First-principles data

Tl3La2BiS6 [C2/m] was studied in r2SCAN+rVV10, where its K/μ equals 2.03, its P-wave velocity VP equals 3.50 km s⁻¹, its shear wave velocity equals 1.91 km s⁻¹, its mean acoustic wave velocity equals 2.13 km s⁻¹, its Debye temperature (ΘD) equals 209 K and its minimal lattice thermal conductivity (k_min) equals 0.44 W/m-K. Au3Ba8N [C222, orthorhombic] was studied in DFT-r2SCAN (remark: metallic, and in good metals electrons carry most of the heat), where its K/μ equals 1.95, its P-wave velocity VP equals 2.18 km s⁻¹, its shear wave velocity equals 1.20 km s⁻¹, its mean acoustic wave velocity equals 1.34 km s⁻¹, its Debye temperature (ΘD) equals 112 K and its minimal lattice thermal conductivity (k_min) equals 0.20 W/m-K. Within DFT-r2SCAN, SnVSb [Fmmm, orthorhombic] (remark: metallic, and in good metals electrons carry most of the heat) is found to have a K/μ of 1.29, a P-wave velocity VP of 4.55 km s⁻¹, a shear wave velocity of 2.81 km s⁻¹, a mean acoustic wave velocity of 3.10 km s⁻¹, a Debye temperature (ΘD) of 336 K and a minimal lattice thermal conductivity (k_min) of 0.75 W/m-K. Within DFT-r2SCAN, CuPtHf [Cmcm, orthorhombic] (remark: metallic, and in good metals electrons carry most of the heat) is found to have a K/μ of 2.70, a P-wave velocity VP of 4.31 km s⁻¹, a shear wave velocity of 2.15 km s⁻¹, a mean acoustic wave velocity of 2.41 km s⁻¹, a Debye temperature (ΘD) of 282 K and a minimal lattice thermal conductivity (k_min) of 0.74 W/m-K. Ga3Ag4Ba2Ge [P-4m2, tetragonal] was studied in DFT-r2SCAN (remark: metallic, and in good metals electrons carry most of the heat), where its K/μ equals 3.82, its P-wave velocity VP equals 3.29 km s⁻¹, its shear wave velocity equals 1.45 km s⁻¹, its mean acoustic wave velocity equals 1.63 km s⁻¹, its Debye temperature (ΘD) equals 170 K and its minimal lattice thermal conductivity (k_min) equals 0.42 W/m-K. Within r2SCAN+rVV10, C3H5NO3 [P21/c, monoclinic] is found to have a K/μ of 1.79, a P-wave velocity VP of 4.60 km s⁻¹, a shear wave velocity of 2.60 km s⁻¹, a mean acoustic wave velocity of 2.89 km s⁻¹, a Debye temperature (ΘD) of 423 K and a minimal lattice thermal conductivity (k_min) of 1.3 W/m-K. La5RhTe4 [I4/mmm] was studied in r2SCAN+rVV10 (remark: metallic, and in good metals electrons carry most of the heat), where its K/μ equals 2.00, its P-wave velocity VP equals 3.75 km s⁻¹, its shear wave velocity equals 2.06 km s⁻¹, its mean acoustic wave velocity equals 2.29 km s⁻¹, its Debye temperature (ΘD) equals 214 K and its minimal lattice thermal conductivity (k_min) equals 0.43 W/m-K. Within DFT-r2SCAN, Zn8Pd3 [C2/m, monoclinic] (remark: metallic, and in good metals electrons carry most of the heat) is found to have a K/μ of 3.40, a P-wave velocity VP of 4.50 km s⁻¹, a shear wave velocity of 2.07 km s⁻¹, a mean acoustic wave velocity of 2.33 km s⁻¹, a Debye temperature (ΘD) of 289 K and a minimal lattice thermal conductivity (k_min) of 0.83 W/m-K. Tl3SbSe3 [P213, cubic] was studied in r2SCAN+rVV10, where its K/μ equals 2.34, its P-wave velocity VP equals 2.24 km s⁻¹, its shear wave velocity equals 1.17 km s⁻¹, its mean acoustic wave velocity equals 1.31 km s⁻¹, its Debye temperature (ΘD) equals 125 K and its minimal lattice thermal conductivity (k_min) equals 0.26 W/m-K. Within DFT-r2SCAN, HoNiAl2 [Cmcm] (remark: metallic, and in good metals electrons carry most of the heat) is found to have a K/μ of 1.55, a P-wave velocity VP of 5.31 km s⁻¹, a shear wave velocity of 3.13 km s⁻¹, a mean acoustic wave velocity of 3.47 km s⁻¹, a Debye temperature (ΘD) of 399 K and a minimal lattice thermal conductivity (k_min) of 0.96 W/m-K. Within DFT-r2SCAN, AuPd4Mg5 [P4/mmm, tetragonal] (remark: metallic, and in good metals electrons carry most of the heat) is found to have a K/μ of 3.81, a P-wave velocity VP of 4.22 km s⁻¹, a shear wave velocity of 1.86 km s⁻¹, a mean acoustic wave velocity of 2.10 km s⁻¹, a Debye temperature (ΘD) of 248 K and a minimal lattice thermal conductivity (k_min) of 0.69 W/m-K. In2Pt2Sr [C2/m, monoclinic] was studied in DFT-r2SCAN (remark: metallic, and in good metals electrons carry most of the heat), where its K/μ equals 2.87, its P-wave velocity VP equals 3.33 km s⁻¹, its shear wave velocity equals 1.63 km s⁻¹, its mean acoustic wave velocity equals 1.83 km s⁻¹, its Debye temperature (ΘD) equals 189 K and its minimal lattice thermal conductivity (k_min) equals 0.44 W/m-K.